Calculated properties

Sc6As3P2Se [C2/m, monoclinic]; r²SCAN; phosphorus electric field gradient (Vzz) -0.18 ×10²¹ V/m²; asymmetry parameter of the electric field gradient at P 0.24; selenium electric field gradient (Vzz) -1.17 ×10²¹ V/m²; asymmetry parameter of the electric field gradient at Se 0.15
lanthanum hydride (LaH3) [Fm-3m, cubic]; r2SCAN + SOC (remark: The undoped crystal's own electrons and holes change the coefficient by 10 μV/K or more up to 10¹⁸ per cm³ at 300 K, up to 10¹⁹ at 600 K and up to 10²⁰ at 900 K, and the second set's often at heavier doping and lower temperature too. Those values hang on the gap, and on giving electrons and holes the same relaxation time. r2SCAN usually makes a gap too narrow. HSE06 gives these bands a gap of 0.21 eV); intrinsic thermopower at room temperature 39 uV/K; intrinsic thermopower at 600 K 19 uV/K; intrinsic thermopower at 900 K 6 uV/K
MgZnTi2O6 [R3]; r²SCAN; rms displacement of O along c at 298 K 0.076 Å; u_rms,⊥c(O, 298 K) 0.070 Å
Sr2BiScO6 [P21/c], Bi vacancy; r2SCAN with HSE06 band edges; zero-phonon line (ZPL) for electron capture at q = 0 1.96 eV; relaxation energy for electron capture in charge state 0 0.75 eV; average vibrational quantum for electron capture by a centre of charge 0 69 meV; lower bound on the electron–phonon coupling strength (Huang–Rhys S) for electron capture at defect charge 0 10.8; classical CC-diagram barrier to nonradiative electron trapping by a defect of charge 0 0.49 eV; peak emission energy Eem for electron capture at charge 0 (if radiative) 1.21 eV